BaPd₆Al₁₂ in R3̄m by r²SCAN -> cell volume V (hexagonal axes) 992.9 Å³, number of atoms in the cell 57, volume per atom 17.42 Å³
NpBi in Fm3̄m by GGA-PBE -> unit cell volume 265.3 Å³, number of atoms in the cell 8
Sc₃Hf₈Cu₈ in I4/mmm by r²SCAN -> volume of the unit cell (Z = 2) 671.8 Å³
TiWNb5Ru7 in Amm2 by r²SCAN -> volume of the unit cell 435.1 Å³, number of atoms in the cell 28
BaHfBi₂ in R3̄m by PET-OMat-S (machine-learned potential) -> cell volume V (hexagonal axes, 12 atoms) 415.2 Å³
BaCaZnBi₂ in Cmc2₁ by MACE-MPA-0 (machine-learned potential) -> cell volume V 676.6 Å³, number of atoms in the cell 20
Cu₃In₄ in I4/mmm by PET-OMat-S (machine-learned potential) -> cell volume V 279.9 Å³, number of atoms in the cell 14, volume per atom 20.00 Å³
BaZr(PO4)2 in P-3m1 by r²SCAN -> volume of the unit cell (12 atoms) 181.7 Å³
Mo5Ru3Al2 in P4/mmm by r²SCAN -> cell volume V 146.0 Å³, number of formula units Z 1
MoRu3 in Pm-3m by SevenNet-0 (machine-learned potential) -> cell volume 57.89 Å³, number of atoms in the cell 4, volume per atom 14.47 Å³
AlPS₂Se₂ in P1 by HSE -> cell volume (Z = 1) 150.9 Å³, volume per atom 25.15 Å³
AgTlSe₂ in R3̄m by rMS-RPBEl -> conventional cell volume (hexagonal axes) 282.6 Å³, number of atoms in the cell 12
ZrRuIr6 in P4/mmm by MACE-MPA-0 (machine-learned potential) -> cell volume 120.6 Å³, number of formula units Z 1
monoclinic K₃YF₆ by HSE -> cell volume V (20 atoms) 380.2 Å³
Sc₂PdPtSb₂ in P4̄m2 by GGA-PBEsol -> unit-cell volume 125.2 Å³, number of atoms in the cell 6
H4Pb2CuO4Cl2 in P4mm by PBE+U -> volume of the unit cell (13 atoms) 196.8 Å³
Ga4P2AsSb in Cm by PBE+D3 -> cell volume 379.3 Å³, number of atoms in the cell 16
cubic CaHfO₃ by GGA-PBE -> cell volume (Z = 1) 69.03 Å³
Sr₂CaPBi in P4/mmm by GGA-PBEsol -> volume of the conventional unit cell 174.3 Å³, number of atoms in the cell 5
LaGeSe4 in P21/m by r²SCAN+D4 -> volume of the conventional unit cell 295.8 Å³, number of atoms in the cell 12, volume per atom 24.65 Å³
LaPd2Si in R-3m by PET-OMat-S (machine-learned potential) -> unit cell volume (hexagonal axes) 244.6 Å³, number of atoms in the cell 12
CrInAl₂ in I4/mmm by r²SCAN -> cell volume V 135.1 Å³, number of formula units Z 2
Zn₁₂Mo₁₁TeO₄₈ in C2 by r²SCANh -> unit cell volume 1562 Å³, number of atoms in the cell 144
InGaB₂P₄ in P1 by r²SCAN -> volume of the conventional unit cell 401.7 Å³, number of formula units Z 3, volume per atom 16.74 Å³
Y2Ni2Al3Ga in Cm by r²SCAN+rVV10 -> volume of the unit cell (16 atoms) 278.7 Å³, volume per atom 17.42 Å³
WAg in Pmma by EAM (force field) -> unit cell volume 69.76 Å³, number of formula units Z 2
VGaAl2 in I-4m2 by r²SCAN+rVV10 -> cell volume V (Z = 2) 113.5 Å³, volume per atom 14.19 Å³
Ag₂AlBO₄ in I4̄ by r²SCAN -> volume of the conventional unit cell (Z = 2) 173.8 Å³
Hf₃Pb in P6₃/mmc by LDA -> unit cell volume 166.7 Å³, number of atoms in the cell 8
Rb₂TeO₃ in P3̄ by HSE -> unit cell volume (Z = 2) 282.0 Å³
LaLuO₃ in P3m1 by MACE-MPA-0 (machine-learned potential) -> cell volume V 218.4 Å³, number of formula units Z 3, volume per atom 14.56 Å³
Rb₂KTaNb₂O₉ in P3m1 by LDA -> cell volume V 190.8 Å³, number of atoms in the cell 15